Q: What does SCAN give for MgPtCu2 (P4/mmm)?
A: The unit cell volume (Z = 1) is 52.69 Å³ and the volume per atom is 13.17 Å³.

Q: What does PBE give for ZrHf₃Si₈ (Amm2)?
A: The unit cell volume is 395.6 Å³ and the number of formula units Z is 2.

Q: What does LDA give for Ge2SnSi3N8 (C2)?
A: The unit cell volume is 299.2 Å³ and the number of formula units Z is 2.

Q: What does PBEsol give for CdP₂ (I4₁22)?
A: The unit cell volume is 260.5 Å³ and the number of atoms in the cell is 12.

Task: estimate the r2SCAN result for CrAuAl₂ (R3m).
Answer: unit cell volume (hexagonal axes) 1194 Å³ and number of atoms in the cell 72

Q: What does PET-MAD-S 1.6 (machine-learned potential) give for Pb₄Zn₂SeTe₅ (Pm)?
A: The unit cell volume is 403.4 Å³, the number of formula units Z is 1 and the volume per atom is 33.61 Å³.

Q: What does r2SCAN give for La₂Ru₃Co (R3̄m)?
A: The unit cell volume (hexagonal axes) is 331.4 Å³ and the number of atoms in the cell is 18.

Task: estimate the PET-OMat-S (machine-learned potential) result for HfNbTi₂O₈ (Pmmm).
Answer: unit cell volume 140.0 Å³ and number of formula units Z 1

Q: What does PBE give for In₃O₄I (P4/mmm)?
A: The unit cell volume is 142.2 Å³, the number of atoms in the cell is 8 and the volume per atom is 17.77 Å³.

Q: What does PBEsol give for LiPt₂ (Fd3̄m)?
A: The unit cell volume (Z = 8) is 396.5 Å³ and the volume per atom is 16.52 Å³.

Q: What does SevenNet-l3i5 (machine-learned potential) give for CoSi₂ (P6/mmm)?
A: The unit cell volume is 34.38 Å³, the number of atoms in the cell is 3 and the volume per atom is 11.46 Å³.

Q: What does PBEsol give for Ti2S3O (Amm2)?
A: The unit cell volume is 194.1 Å³, the number of formula units Z is 2 and the volume per atom is 16.18 Å³.

Q: What does LDA give for Co₃Si (P6₃/mmc)?
A: The unit cell volume (Z = 2) is 78.94 Å³.

Q: What does r2SCAN give for Nb₃Ge₂Sn (P3m1)?
A: The unit cell volume (Z = 2) is 260.8 Å³.

Q: What does AM05 give for Pd₄Ag (R3̄m)?
A: The unit cell volume (hexagonal axes, 15 atoms) is 222.7 Å³.

Q: What does CHGNet 0.3.0 (machine-learned potential) give for Co (Fm3̄m)?
A: The unit cell volume (4 atoms) is 43.04 Å³.

Task: estimate the MS2 result for WC-type RuB.
Answer: unit cell volume (Z = 1) 19.88 Å³

Task: estimate the rVV10 result for VZr₄S₆Se₄ (P3m1).
Answer: unit cell volume 349.0 Å³ and number of formula units Z 1

Task: estimate the PET-OMat-S (machine-learned potential) result for Nb₅VCoAg (Pmm2).
Answer: unit cell volume (8 atoms) 133.7 Å³

Q: What does r2SCAN give for Sm3Ir (Pnma)?
A: The unit cell volume (Z = 4) is 456.3 Å³.

Task: estimate the r2SCAN result for CuMg₄Zn₄Be₆AlTe₁₆ (I4̄).
Answer: unit cell volume 1746 Å³, number of formula units Z 2 and volume per atom 27.28 Å³

Q: What does PET-MAD-S 1.6 (machine-learned potential) give for InGaSb₂ (P3m1)?
A: The unit cell volume is 128.0 Å³ and the number of atoms in the cell is 4.

Q: What does PET-OMat-S (machine-learned potential) give for ZrPtCoZn (I4̄m2)?
A: The unit cell volume (8 atoms) is 124.4 Å³.

Q: What does rVV10 give for Ge₄SSe₃ (Pm)?
A: The unit cell volume is 195.2 Å³, the number of formula units Z is 1 and the volume per atom is 24.40 Å³.

Task: estimate the vdW-DF3-opt1 result for SrCa₂SSe₂ (Immm).
Answer: unit cell volume 309.1 Å³ and number of atoms in the cell 12

Task: estimate the MACE-MPA-0 (machine-learned potential) result for Mo₄Rh₈Co₃Ni (Cm).
Answer: unit cell volume 435.3 Å³ and number of formula units Z 2

Q: What does r2SCAN+D3(BJ)-ATM give for C₃H₅N₉ (P1̄)?
A: The unit cell volume (34 atoms) is 329.6 Å³.

Q: What does RPBE give for CaPdCl6 (R-3)?
A: The unit cell volume (hexagonal axes, 24 atoms) is 626.8 Å³.

Q: What does PBEsol give for RuPdZnPb (P4mm)?
A: The unit cell volume (4 atoms) is 64.17 Å³.

Q: What does rev-vdW-DF2 give for KSi₂P₃ (C2/c)?
A: The unit cell volume is 2156 Å³ and the number of formula units Z is 16.

Q: What does LAK give for In2Al2AsBi3 (P3m1)?
A: The unit cell volume is 279.8 Å³ and the number of formula units Z is 1.

Q: What does HSE06 give for wurtzite GeSi?
A: The unit cell volume is 85.48 Å³ and the number of formula units Z is 2.